Calculated properties

Crystal  Space group  Theory  Theoretical lowest direct band-gap energy E_dir [eV]
Pb2S5SeZr  No. 156  HISS  1.245